{"formula": "MoPt2-type VPt₂", "case": "(015) surface plane", "xc": "r2SCAN", "surface energy γ [J/m²]": 2.2}